Simulation summary

Compound	Space group	Method	Remark	Result
Si2H4Cl3	P1	r²SCAN+D4	-	volume of the conventional unit cell 345.1 Å³; number of formula units Z 2
CaPtPdGe2	I-4m2	MACE-MPA-0 (machine-learned potential)	-	unit cell volume 191.5 Å³; number of formula units Z 2
FePdNi2	Pmm2	EAM (force field)	-	volume of the unit cell (8 atoms) 97.82 Å³; volume per atom 12.23 Å³
alpha-vanadia	-	r²SCAN+D3(BJ)	-	unit-cell volume 174.2 Å³; number of formula units Z 2; volume per atom 12.44 Å³
ZnC5PO3NH6Cl2	P21/c	r²SCAN+D4	-	cell volume 972.8 Å³; number of formula units Z 4; volume per atom 12.80 Å³
SnHg3Se4	I-42m	DFT-PBEsol	-	cell volume (Z = 2) 494.4 Å³; volume per atom 30.90 Å³
ScAlB3	Cmcm	DFT-r2SCAN	-	volume of the unit cell 198.0 Å³; number of atoms in the cell 20
phase II caesium nitrate	-	SCAN	-	unit-cell volume (Z = 9) 777.1 Å³; volume per atom 17.27 Å³
strontium nitride bromide (Sr2NBr)	R3m	DFT-PBEsol	-	unit cell volume (hexagonal axes) 286.0 Å³; number of formula units Z 3; volume per atom 23.84 Å³
Pt6Ni5Al	C2/m	DFT-PBEsol	-	cell volume V 312.4 Å³; number of formula units Z 2
Si7C4Ge3	R3m	GFN1-xTB (tight binding)	-	conventional cell volume (hexagonal axes) 685.3 Å³; number of atoms in the cell 42
GaAlO3	R3c	DFT-PBE	-	cell volume V (hexagonal axes) 282.0 Å³; number of atoms in the cell 30; volume per atom 9.401 Å³
Mo2SSe3	P3m1	GFN1-xTB (tight binding)	doubtful: it relaxed to a cell whose proportions differ from the given one's by over 8%	conventional cell volume 117.6 Å³; number of formula units Z 1; volume per atom 19.60 Å³
alpha-Ta2C	P-3m1	PET-MAD-S 1.6 (machine-learned potential)	-	unit-cell volume (3 atoms) 41.47 Å³; volume per atom 13.82 Å³
RuW2N3	Cm	DFT-r2SCAN	-	unit cell volume (Z = 2) 127.8 Å³
BaGa2Te4	I422	r²SCAN+rVV10	-	cell volume V 486.5 Å³; number of atoms in the cell 14
GaHfSe3	R3m	r²SCAN+rVV10	-	conventional cell volume (hexagonal axes, Z = 6) 747.3 Å³; volume per atom 24.91 Å³
C6Cl8O4	P-1	rVV10	-	unit cell volume (18 atoms) 328.4 Å³
caesium lithium sulphate (CsLiSO4)	Pnma	rev-vdW-DF2	-	volume of the unit cell (Z = 4) 451.4 Å³
Pb3Mg2S5	C2/m	DFT-HSE06	-	volume of the conventional unit cell 464.7 Å³; number of formula units Z 2
NbMn3Pd12	P4/mmm	DFT-r2SCAN	-	conventional cell volume (Z = 1) 239.5 Å³; volume per atom 14.97 Å³
WTeSe6	R-3	DFT-PBE	-	unit cell volume (hexagonal axes, Z = 3) 611.2 Å³
Mg2ZrPt4Ge	P4/mmm	OFR2	-	unit cell volume (Z = 1) 128.3 Å³; volume per atom 16.04 Å³
AcB2Cl	I4/mmm	r²SCAN+rVV10	-	unit cell volume 290.1 Å³; number of atoms in the cell 16